Calculated properties

r2SCAN gives tetragonal La2YAg5 (space group I4/mmm, tetragonal) an energy above the ground-state hull of 100 meV atom⁻¹, an atomisation energy per atom of 3.50 eV per atom, a Fermi-level density of states of 0.80 per eV per atom, an unenhanced Sommerfeld coefficient γ of 15.04 mJ/(mol K²) and a mass density of 7.77 g cm⁻³. r2SCAN gives orthorhombic YNiGa2 (space group Cmmm, orthorhombic) an energy above the ground-state hull of 0.0 meV atom⁻¹, an atomisation energy per atom of 4.32 eV per atom, a Fermi-level density of states of 0.45 per eV per atom, an unenhanced Sommerfeld coefficient γ of 4.24 mJ/(mol K²) and a mass density of 6.69 g cm⁻³.